Laboratory data

When Ce1.5Nd1.5Al (polycrystal, fit below 20 K with magnon term) is measured, the Sommerfeld coefficient is 190 mJ/(mol K²).

Researchers measured UNiAl and found that its Sommerfeld coefficient is 164.1 mJ/(mol K²).

When Pt is measured, the Sommerfeld coefficient is 6.63 mJ/(mol K²).

When Rb (body-centered cubic) is measured, the Sommerfeld coefficient is 2.52 mJ/(mol K²).

Researchers measured YbOs4Sb12 (filled skutterudite, nominal Yb content, fit 2-3.5 K, Yb2O3 impurity present) and found that its Sommerfeld coefficient is 37.1 mJ/(mol K²).

Researchers measured CeCu2Si2 (sample with Tc 0.53 K) and found that its Sommerfeld coefficient is 830 mJ/(mol K²).

When Mn1.08Bi (quenched high-temperature phase (QHTP)) is measured, the Sommerfeld coefficient is 7.1 mJ/(mol K²).

Researchers measured Li (low-temperature linear term, rough value) and found that its Sommerfeld coefficient is 1.76 mJ/(mol K²).

When Cr is measured, the Sommerfeld coefficient is 1.57 mJ/(mol K²).

Researchers measured Zr (normal state, critically selected value) and found that its Sommerfeld coefficient is 2.78 mJ/(mol K²).

When LaB6 (Pm-3m, CaB6 type) is measured, the Sommerfeld coefficient is 2.597 mJ/(mol K²).

When Ce (α) is measured, the Sommerfeld coefficient is 11 mJ/(mol K²).

Researchers measured YBa2Cu3O6.92 (normal state, observed above Tc) and found that its Sommerfeld coefficient is 18 mJ/(mol K²).

When UCu5 (from linear specific heat below 0.5 K, in magnetically ordered state) is measured, the Sommerfeld coefficient is 85.8 mJ/(mol K²).

When NbC0.77 (Fm-3m, B1 (NaCl type)) is measured, the Sommerfeld coefficient is 2.11 mJ/(mol K²).

Researchers measured CeIrSi3 (I4mm, BaNiSn3 type, normal state) and found that its Sommerfeld coefficient is 100 mJ/(mol K²).

Researchers measured UNi2Al3 (magnetically ordered state) and found that its Sommerfeld coefficient is 120 mJ/(mol K²).

Researchers measured La1.875Ba0.125CuO4 (residual linear term, superconductivity suppressed by stripe phase) and found that its Sommerfeld coefficient is 3.5 mJ/(mol K²).

When UAl2 (enhanced by spin fluctuations, fit with T^3 lnT term below 6 K) is measured, the Sommerfeld coefficient is 143.1 mJ/(mol K²).

When Zr (P63/mmc, hcp) is measured, the Sommerfeld coefficient is 2.78 mJ/(mol K²).

When UAu3Ni2 (F-43m, polycrystal, AuBe5 type, fit 10-20 K) is measured, the Sommerfeld coefficient is 270 mJ/(mol K²).

Researchers measured CeCu2Si2 (I4/mmm, ThCr2Si2 type, approximate, low-temperature limit below about 1 K) and found that its Sommerfeld coefficient is 1000 mJ/(mol K²).

Researchers measured ZrNi2Sn (Fm-3m, Heusler) and found that its Sommerfeld coefficient is 8.36 mJ/(mol K²).

When ZrGa3 (I4/mmm, tetragonal) is measured, the Sommerfeld coefficient is 2.5 mJ/(mol K²).

When ThOSe (P4/nmm, PbFCl type) is measured, the Sommerfeld coefficient is 0.999 mJ/(mol K²).

When ZrNi2Sn (Heusler) is measured, the Sommerfeld coefficient is 8.36 mJ/(mol K²).

Researchers measured NbN0.835 (prepared by powder nitridation) and found that its Sommerfeld coefficient is 3.01 mJ/(mol K²).

When CeCoGe3 (I4mm, BaNiSn3 type) is measured, the Sommerfeld coefficient is 32 mJ/(mol K²).

Researchers measured CePt2Sn2 (polycrystal, monoclinically distorted tetragonal, approximate, heavy-fermion state just above Néel temperature) and found that its Sommerfeld coefficient is 3500 mJ/(mol K²).

When CeCu2Si2 (I4/mmm, ThCr2Si2 type, normal state, low temperature) is measured, the Sommerfeld coefficient is 1000 mJ/(mol K²).

Researchers measured CeAl2 (Fd-3m, MgCu2 type, low-temperature value, zero field) and found that its Sommerfeld coefficient is 186.9 mJ/(mol K²).

Researchers measured Nb0.955Ti0.045 and found that its Sommerfeld coefficient is 8 mJ/(mol K²).